According to rev-vdW-DF2, Sc₂CCl₂ (R3̄m, #166) has a sliding energy barrier of 0.97 meV/Å^2 and an interlayer sliding barrier (at the harder gap if there are two) of 0.97 meV/Å^2.
According to r2SCAN+D4, Ge₂Te₃ (C2/m, #12) has a sliding energy barrier of 2.78 meV/Å^2.
According to r2SCAN+D4, Y3Zr2N4 (P-3m1) has a sliding energy barrier of 6.08 meV/Å^2 and an interlayer sliding barrier (at the harder gap if there are two) of 6.08 meV/Å^2.
At the r2SCAN+rVV10 level, TaBSe (R3̄m, #166) shows a sliding energy barrier of 2.69 meV/Å^2 and an interlayer sliding barrier (at the harder gap if there are two) of 2.69 meV/Å^2.
According to r2SCAN+rVV10, PdNb₂Se₆ (Cmc2₁, #36) has a sliding energy barrier of 2.33 meV/Å^2 and an interlayer sliding barrier (at the harder gap if there are two) of 2.33 meV/Å^2.
At the r2SCAN+D4 level, SnAsTe₃ (R3m, #160) shows a sliding energy barrier of 1.48 meV/Å^2 and an interlayer sliding barrier (at the harder gap if there are two) of 1.48 meV/Å^2.
At the r2SCAN+rVV10 level, zirconium ditelluride (ZrTe₂) (P3̄c1, #165) shows a sliding energy barrier of 0.35 meV/Å^2 and an interlayer sliding barrier (at the harder gap if there are two) of 0.35 meV/Å^2.
According to vdW-DF3-opt2, SnGeSe₂ (Pm, #6) has a sliding energy barrier of 3.56 meV/Å^2.
According to r2SCAN+rVV10, 1T-vanadium diselenide (P3̄m1, #164) has a sliding energy barrier of 2.56 meV/Å^2 and an interlayer sliding barrier (at the harder gap if there are two) of 2.56 meV/Å^2.
At the r2SCAN+rVV10 level, tin(IV) sulfide (SnS₂) (P3̄c1, #165) shows a sliding energy barrier of 0.28 meV/Å^2 and an interlayer sliding barrier (at the harder gap if there are two) of 0.28 meV/Å^2.
According to optB86b-vdW, ZrP₂Se₆ (R3, #146) has a sliding energy barrier of 1.65 meV/Å^2 and an interlayer sliding barrier (at the harder gap if there are two) of 1.65 meV/Å^2.
According to r2SCAN+rVV10, USr₄N₄ (C2/m, #12) has a sliding energy barrier of 1.73 meV/Å^2 and an interlayer sliding barrier (at the harder gap if there are two) of 1.73 meV/Å^2.